Computed values

* GeNi₈Sn₂ (Immm): r2SCAN nearest neighbours (Ni–Ge) 2.27 Å, nearest neighbours (Ni–Ni) 2.52 Å, nearest neighbours (Ni–Sn) 2.52 Å
* BaMn2P2 (I4/mmm): HSE06+D3 isotropic shear modulus 39.7 GPa, isotropic Young's modulus 97.2 GPa, isotropic Poisson's ratio 0.224, elastic constant C11 133 GPa, elastic constant C12 18.4 GPa, elastic constant C13 33.5 GPa
* OSc₂ (I4₁/amd): r2SCAN net magnetic moment 0.0 μB/atom
* K₂S₄ZnZr (P2/m): GW (G0W0 from HSE06) calculated smallest direct gap 2.375 eV
* NbRh₂V (P4/mmm): r2SCAN (remark: With all its spins parallel, the crystal lies 6.7 meV per spin above this order in r2SCAN, which is far more than in the model. So its spins don't follow the model, and none of these values can be relied on) Curie Weiss temperature 299 K
* BaCu₂Ga₃ (Cmcm): r2SCAN (remark: metallic, and in good metals electrons carry most of the heat) bulk over shear modulus 1.56, longitudinal sound speed 4.45 km/s, transverse sound speed 2.62 km/s, mean sound speed 2.90 km/s, Debye temperature 326 K, minimum lattice thermal conductivity 0.77 W/(m K)
* CdCu₂GeS₃Se (Cm), holes in the valence band: r²SCAN with spin–orbit coupling (remark: The undoped crystal's own electrons and holes change the coefficient by 10 μV/K or more up to 10¹⁸ per cm³ at 600 K and up to 10¹⁹ at 900 K, and the second set's often at heavier doping and lower temperature too. Those values, of which some even have their sign reversed, hang on the gap, and on giving electrons and holes the same relaxation time. r2SCAN usually makes a gap too narrow. HSE06 gives these bands a gap of 1.40 eV) Seebeck coefficient at 600 K (doping 1e+18 per cm³) 648 μV/K, Seebeck coefficient at 600 K (doping 1e+19 per cm³) 505 μV/K, Seebeck coefficient at 600 K (doping 1e+20 per cm³) 311 μV/K, Seebeck coefficient at 600 K (doping 1e+21 per cm³) 139 μV/K
* Ba2AgInO4 (P4/mmm): r2SCAN elastic constant (C11) 162 GPa, elastic constant (C12) 52.2 GPa, elastic constant (C13) 47.5 GPa, elastic constant (C33) 175 GPa, elastic constant (C44) 9.2 GPa, elastic constant (C66) 46.7 GPa
* ordered Hg₀.₂Zn₀.₈S₀.₈Se₀.₂ (R3m): r2SCAN lattice constant a 3.909 Å, lattice constant c 48.45 Å
* Al₅TiZn₂ (C2/m), +1% equibiaxial strain in (010): PBEsol+DMFT largest lasting moment of a d shell in the paramagnet 0.115 μB, largest instantaneous moment of a d shell 1.675 μB, mass enhancement of the quasiparticles 1.068
* NiAs-type scandium monotelluride: r2SCAN formation energy -1.3 eV/atom
* ilmenite sodium bismuthate: r2SCAN energy above hull 0.0 meV/atom, cohesive energy 3.65 eV/atom, density 6.49 g/cm³, formation energy with spin-orbit coupling -1.186 eV/atom; vs lab value: density = 6.5 g/cm³ (given as relative density)